Computed values

[DFT-r2SCAN] EuIr2 in Fd-3m: volume of the conventional unit cell = 441.8 Å³, number of formula units Z = 8